Simulation summary

| crystal | symmetry | system | method | remark | result |
|---|---|---|---|---|---|
| AgAlLi$_{2}$ | F$\bar{4}$3m | - | r²SCAN | - | absorptive part ε$_{2}$ of the interband dielectric function averaged from 800 to 2500 nm 13 |
| Cl$_{6}$LaNa$_{2}$Tl | R3 | - | r2SCAN+rVV10 | - | ΔE$_{hull}$ 71 meV atom⁻¹; E$_{coh}$ per atom 3.86 eV/atom; ρ$_{calc}$ 3.50 g/cm^3; DFT+SOC formation energy -2.171 eV/atom |
| MnNbTa | I4mm | - | r²SCAN | - | Re ε$_{r}$ at 633 nm wavelength 8.8; imaginary part of the relative permittivity at 633 nm 39 |
| Ga$_{3}$RuSm$_{2}$ | P6$_{3}$/mmc | neutral Ga vacancy (V$_{Ga}$) | r²SCAN | 4f moments left out | total magnetic moment change ΔM upon vacancy formation 0.00 Bohr magnetons |
| InGaAl5As7 | R3m, #160 | lattice parameters set to InGaAl5P7 values | r2SCAN+SOC | - | calculated band gap 0.92 eV |
| BaCuRh | P$\bar{6}$m2 | - | r²SCAN | - | reflectance at 450 nm 46 %; reflectance at 550 nm 45 %; reflectance at 633 nm 48 %; reflectance at 650 nm 49 % |
| CrGa$_{5}$Hf | P4/mmm | - | r²SCAN | - | volume 16.7 Å^3/atom |
| GaS$_{6}$Y$_{3}$(010) surface | Cmc2$_{1}$ | terminated by 2 S over S | r²SCAN | - | outward shift δz of outer S atoms with respect to mid-slab 0.21 Å |
| In2MoO4(TeO3)2 | P2_1/c | Pr-for-In substitution, crystallographic site 4e, x/a = 0.03, y/b = 0.21, z/c = 0.19 | HSE06 | 4f levels left out | (2+/0) transition level above the valence band 1.32 eV; (2+/0) transition level below the conduction band 2.60 eV |
| IrNiPt$_{2}$ | R3m | - | r²SCAN | - | nearest-neighbour Ni–Ir distance 2.54 Å; nearest-neighbour Ni–Pt distance 2.61 Å; first-neighbor distance r(Pt–Pt) 2.72 Å |
| SnO$_{2}$(100) [P4$_{2}$/mnm]/PdS(101) [P4$_{2}$/m] interface | - | - | r2SCAN+rVV10 with HSE06 band edges | - | valence-band edge of SnO$_{2}$ above that of PdS -1.93 eV; conduction-band edge of SnO$_{2}$ above that of PdS 0.04 eV |
| Mg$_{3}$O$_{4}$Sr | Pm$\bar{3}$m | - | PBEsol | - | calculated lowest direct bandgap 2.027 eV |
| NaScIn2I6 | No. 146 | - | r2SCAN+rVV10 | - | volume 39.0 Å^3/atom |
| Nb$_{2}$PdS$_{2}$Se$_{4}$ | C2/m | 2D form, 2-layer-thick film | r²SCAN | - | work function φ 5.44 eV |
| non-crystalline SiTiAlOx (Si:Ti:Al = 88:7:5) | - | - | r2SCAN+rVV10 | a learned potential made the glass | Born effective charge averaged over Al atoms 2.49 e; Born effective charge averaged over O atoms -1.66 e; Born effective charge averaged over Si atoms 3.28 e; Born effective charge averaged over Ti atoms 3.70 e |
| As$_{2}$SrZr | R3m | - | r2SCAN+rVV10 | - | electronic DOS at the Fermi energy 0.15 per eV per atom |
| BiGeTe$_{3}$ | C2/m | - | r2SCAN+rVV10 | - | single-axis rms displacement u$_{rms}$ (Bi, 298 K) 0.126 Å; single-axis rms displacement u$_{rms}$ (Ge, 298 K) 0.143 Å; single-axis rms displacement u$_{rms}$ (Te, 298 K) 0.121 Å |
| BaPb$_{4}$Se$_{5}$ | I4/m | - | HSE06 | - | calculated smallest direct gap 1.65 eV |
| Ca$_{2}$GeS$_{4}$Sr | Pm | - | r²SCAN | - | magnetic moment per atom 0.00 μB per atom |
| F$_{6}$InTa | Fm$\bar{3}$m | - | HSE06 | - | ion-clamped dielectric constant 1.97; refr. index 1.40; n$_{max}$ − n$_{min}$ 0.000; normal-incidence reflectance below the band gap 0.028; electronic polarizability α$_{e}$ 12.0 Å³ per formula unit |
| K4SnSe4 | Pnma | - | r2SCAN+rVV10 | - | Sn-site V$_{zz}$ -5.07 ×10²¹ V/m²; asymmetry parameter η of the Sn EFG tensor 0.37 |
| CuMg$_{4}$O$_{5}$(401) surface | C2/m | terminated by O over CuMg$_{4}$O$_{3}$ | r²SCAN | - | direction-averaged surface stress (tensile positive) 3.2 N/m |
| GeSe | R$\bar{3}$m | free carriers (electrons) | HSE06 + SOC | - | peak thermoelectric power factor per relaxation time at 300 K 15 ×10¹⁰ W/(m K² s); peak thermoelectric power factor per relaxation time at 600 K 39 ×10¹⁰ W/(m K² s); peak thermoelectric power factor per relaxation time at 900 K 79 ×10¹⁰ W/(m K² s) |
| anti-K2NiF4-type Bi$_{2}$Ca$_{4}$O | - | [100], [001] shear strain component = +3% | PET-OMat-S (machine-learned potential) | - | E(ε) − E(0) 1.902 meV atom⁻¹; shearing stress 0.759 GPa |
| Cu$_{4}$La$_{3}$Pt$_{2}$(110) surface | C2/m | thickness t = 7.9 Å | HSE06 | - | electronic DOS in a window of about ±0.2 eV centered on the Fermi energy 0.398 states/eV per atom |
| Mg2ZnS3 | Cmc21 | - | r²SCAN | - | ion-clamped dielectric constant 4.22; frequency of the lowest Γ-point optical mode 81 cm^-1; frequency of the highest optical mode at the Γ point (LO–TO splitting included) 416 cm^-1 |
| BiMnO$_{5}$V(113) surface | P$\bar{1}$ | terminated by Bi0.5O (out of BiMnO5V) over a half-occupied layer of BiMnO5V, Bi0.5MnVO4 (out of BiMnO5V) and BiMnO5V, from the bulk band edges | r2SCAN+U | - | surface ionization potential 5.65 eV |
| Ca$_{6}$Cl$_{2}$HN$_{3}$ | P$\bar{3}$m1 | - | r²SCAN | - | H-site V$_{zz}$ 0.013 ×10²¹ V/m²; asymmetry parameter η of the H EFG tensor 0.00; abs(C$_{Q}$) for H 0.0009 MHz; position of the highest-frequency peak in the hydrogen NQR spectrum 0.0007 MHz; Cl-site V$_{zz}$ 2.92 ×10²¹ V/m²; asymmetry parameter η of the Cl EFG tensor 0.00 |
| In$_{6}$LaRh$_{4}$ | I$\bar{4}$2m | - | r²SCAN | - | volume 21.7 Å^3/atom |
| OSc$_{3}$Zn | P6$_{3}$/m | - | r²SCAN | - | bulk modulus B 94 GPa |
| Rb3MnH5 | I4/mcm | (100) surface, ending in Rb over 2 H | r²SCAN | - | direction-averaged surface stress (tensile positive) 0.1 N/m |
| K4CdP2 | R-3m | - | GW (G0W0 from PBEsol) | - | calculated band gap 1.77 eV |